Simulation summary

GGA-PBEsol run on MoCuCo (P2_1/m) finished: average distance from the Cu site to its 12 nearest neighbors = 2.579 Å